DFT results

Crystal & Symmetry & Method & Result \\
\hline
orthorhombic Mo2AsP & Pmc21, no. 26 & GGA-PBEsol & unit cell volume 120.2 Å³; number of atoms in the cell 8 \\
monoclinic TaNb3C4 & C2/m, no. 12 & PET-MAD-S 1.6 (machine-learned potential) & unit cell volume 180.8 Å³; number of formula units Z 2 \\
monoclinic Ag7AuCuSn2 & Cm, no. 8 & HSE & conventional cell volume 398.6 Å³; number of formula units Z 2 \\
monoclinic Cs2TlF5 & C2/m, no. 12 & r²SCAN & cell volume 667.8 Å³; number of formula units Z 4 \\
tetragonal ZrVGa & I4/mmm, no. 139 & GGA-PBEsol & unit cell volume 200.8 Å³; number of formula units Z 4; volume per atom 16.73 Å³ \\
Ga4PAs3 & P3m1 & GFN1-xTB (tight binding) & unit cell volume 188.9 Å³; number of formula units Z 1 \\
rhombohedral K7CaSc(CN2)6 & R3m, no. 160 & r²SCAN & unit cell volume (hexagonal axes) 1309 Å³; number of formula units Z 3; volume per atom 16.16 Å³ \\
Y2GeAs3 & P-3m1 & r²SCAN & cell volume (Z = 1) 140.6 Å³ \\